First-principles data

formula, space group, method, remark, result
TaLuSe4, C2/c, N12, -, density of states within about 0.4 eV of the Fermi level 0.101 states/eV per atom
Au10VNb, C2/m, optPBE-vdW, not the ground state, density of states within about 0.4 eV of the Fermi level 0.731 states/eV per atom; spin polarisation near the Fermi level 15.42 %; largest spin moment on one atom 2.361 μB; energy of mixing from NbAu5 and VAu5 in the Cmmm structure -2.749 meV/atom